* RbNaBi2O4 (C2): r2SCAN mean atomic volume 20.2 Å³/atom
* Rb2LaInO4 (P2/m): vdW-DF-cx minimum optical phonon frequency ω_min at the Γ point (imaginary modes negative) 70.03 cm⁻¹
* TlErP2Se6 (P2_1), at 600 K: r2SCAN+rVV10 cubic-to-harmonic force ratio in percent at classical thermal displacements 25, four-phonon percentage of the total scattering rate of heat-carrying phonons 16, wave-like tunneling share of κL in percent 33
* Ti4Al3 (P6/mmm): LDA single-crystal elastic constant C33 257.0 GPa, single-crystal elastic constant C44 97.09 GPa, ν (Hill average) 0.187, vL (polycrystal) 7.988 km/s, S-wave velocity of the polycrystalline material 4.956 km/s, Debye temperature from elastic constants 655.4 K
* CuGaSeS (I2_12_12_1), Cu_Ga: r2SCAN with HSE06 band edges (remark: further charges may be stable) unpaired-spin count for q = 0 2, unpaired-spin count for q = -2 0.00
* barium hexafluorohafnate (Cmme), F_i, in the growth that favours it most: r2SCAN with HSE06 band edges E_f(q = 0, EF = E_VBM) 1.76 eV, E_f(q = -1, EF = E_VBM) 4.19 eV
* I-42d CuAlTe2(103) on I-42d CuInSe2(103), fit 2: HSE06 (remark: not checked against measurements) VBO (film − the substrate) 0.38 eV, CBO (film − the substrate) 1.75 eV
* KLiTcCl6 (P-31c): r2SCAN+rVV10 Tc–Cl nearest-neighbor distance 2.36 Å, Li–Cl nearest-neighbor distance 2.53 Å, K–Cl nearest-neighbor distance 3.07 Å
* SrRh2Si (P63/mmc): r2SCAN width of the photon-energy range with hyperbolic dispersion 0.00 eV, interband ε2 averaged over 800–2500 nm 34
* Pb4GeSn3 (Cmm2), +1.2% uniaxial strain along [001]: PET-MAD-S 1.6 (machine-learned potential) minimum optical phonon frequency ω_min at the Γ point (imaginary modes negative) 22.09 cm⁻¹
* CeZrPd2Sb2 (P-3m1): PBEsol (remark: not the ground state) minimum optical phonon frequency ω_min at the Γ point (imaginary modes negative) 48.48 cm⁻¹
* 1T-PtS2 (P-3m1), Mn on Pt's site: r2SCAN+rVV10 with HSE06 band edges zero-phonon line for hole capture in charge state -1 0.90 eV, lattice relaxation energy for hole capture by the -1 charge state 0.12 eV, avg. phonon energy (h⁺ capture at q = -1) 32 meV, Eem (radiative h⁺ capture, initial charge -1) 0.78 eV